* orthorhombic Ti₄Mn₄Al (space group Pmma), double counting: fixed, bands: pbesol, kelvin: 600: PBEsol+DMFT at 600 K with a fixed double counting magnetic-ion PDOS normalized to the total DOS at the poorer DMFT gap edge (0 when the gap is absent or determined by a wide band) 0.00 %, electronic heat capacity coefficient by DMFT 73.8 mJ/(mol K²)
* hexagonal LaNi₂Al₃ (space group P6/mmm), double counting: fixed, bands: r2scan, kelvin: 600: r2SCAN+DMFT at 600 K with a fixed double counting magnetic-ion PDOS normalized to the total DOS at the poorer DMFT gap edge (0 when the gap is absent or determined by a wide band) 0.00 %, electronic heat capacity coefficient by DMFT 8.88 mJ/(mol K²)
* hexagonal ZrTiMn₃Si (space group P6₃mc), double counting: fixed, bands: pbesol, kelvin: 600: PBEsol+DMFT at 600 K with a fixed double counting magnetic-ion PDOS normalized to the total DOS at the poorer DMFT gap edge (0 when the gap is absent or determined by a wide band) 0.00 %, electronic heat capacity coefficient by DMFT 39.0 mJ/(mol K²)
* trigonal Ni₂Al₂Si (space group P3̄m1), double counting: fixed, bands: pbesol, kelvin: 600: PBEsol+DMFT at 600 K with a fixed double counting magnetic-ion PDOS normalized to the total DOS at the poorer DMFT gap edge (0 when the gap is absent or determined by a wide band) 0.00 %, electronic heat capacity coefficient by DMFT 3.0 mJ/(mol K²)
* V2GeN (space group P63/mmc): r2SCAN+DMFT at 600 K with a fixed double counting magnetic-ion PDOS normalized to the total DOS at the poorer DMFT gap edge (0 when the gap is absent or determined by a wide band) 0.00 %, electronic heat capacity coefficient by DMFT 11.96 mJ/(mol K²)
* orthorhombic TiPdSi (space group Pnma): PBEsol+DMFT at 600 K with a fixed double counting magnetic-ion PDOS normalized to the total DOS at the poorer DMFT gap edge (0 when the gap is absent or determined by a wide band) 0.00 %, electronic heat capacity coefficient by DMFT 1.005 mJ/(mol K²)
* Ti5Co5Sn2C3 (space group I4/mmm), double counting: fixed, bands: pbesol, kelvin: 600: PBEsol+DMFT at 600 K with a fixed double counting magnetic-ion PDOS normalized to the total DOS at the poorer DMFT gap edge (0 when the gap is absent or determined by a wide band) 0.00 %, electronic heat capacity coefficient by DMFT 78 mJ/(mol K²)
* tetragonal NdTiGe (space group P4/nmm): PBEsol+DMFT at 600 K with a fixed double counting (remark: 4f levels left out) magnetic-ion PDOS normalized to the total DOS at the poorer DMFT gap edge (0 when the gap is absent or determined by a wide band) 0.00 %, electronic heat capacity coefficient by DMFT 14.67 mJ/(mol K²)
* hexagonal HfTi₇ (space group P6̄m2), double counting: fixed, bands: pbesol, kelvin: 600: PBEsol+DMFT at 600 K with a fixed double counting magnetic-ion PDOS normalized to the total DOS at the poorer DMFT gap edge (0 when the gap is absent or determined by a wide band) 0.00 %, electronic heat capacity coefficient by DMFT 21.6 mJ/(mol K²)
* Ti5Ge4 (space group Pnma): PBEsol+DMFT at 600 K with a fixed double counting magnetic-ion PDOS normalized to the total DOS at the poorer DMFT gap edge (0 when the gap is absent or determined by a wide band) 0.00 %, electronic heat capacity coefficient by DMFT 14.4 mJ/(mol K²)
* Dy6CoTe2 (space group Amm2): PBEsol+DMFT at 600 K with a fixed double counting (remark: 4f levels left out) magnetic-ion PDOS normalized to the total DOS at the poorer DMFT gap edge (0 when the gap is absent or determined by a wide band) 0.00 %, electronic heat capacity coefficient by DMFT 24.3 mJ/(mol K²)
* cubic Ni₃Pd₅ (space group Im3̄m), double counting: fixed, bands: r2scan, kelvin: 600: r2SCAN+DMFT at 600 K with a fixed double counting magnetic-ion PDOS normalized to the total DOS at the poorer DMFT gap edge (0 when the gap is absent or determined by a wide band) 0.00 %, electronic heat capacity coefficient by DMFT 94.4 mJ/(mol K²)
* Sr4SnRuO8 (space group P4/mmm): PBEsol+DMFT at 600 K magnetic-ion PDOS normalized to the total DOS at the poorer DMFT gap edge (0 when the gap is absent or determined by a wide band) 0.00 %, electronic heat capacity coefficient by DMFT 29 mJ/(mol K²)
* monoclinic Sc₂Zr₂Co₂In₅ (space group P2/m): PBEsol+DMFT at 600 K with a fixed double counting magnetic-ion PDOS normalized to the total DOS at the poorer DMFT gap edge (0 when the gap is absent or determined by a wide band) 0.00 %, electronic heat capacity coefficient by DMFT 18.3 mJ/(mol K²)
* hexagonal Ti₅CuSb₃ (space group P6₃/mcm): PBEsol+DMFT at 600 K with a fixed double counting magnetic-ion PDOS normalized to the total DOS at the poorer DMFT gap edge (0 when the gap is absent or determined by a wide band) 0.00 %, electronic heat capacity coefficient by DMFT 14.49 mJ/(mol K²)
* monoclinic Y₂OsGa₃ (space group Cm), double counting: fixed, bands: r2scan, kelvin: 600: r2SCAN+DMFT at 600 K with a fixed double counting magnetic-ion PDOS normalized to the total DOS at the poorer DMFT gap edge (0 when the gap is absent or determined by a wide band) 0.00 %, electronic heat capacity coefficient by DMFT 8.52 mJ/(mol K²)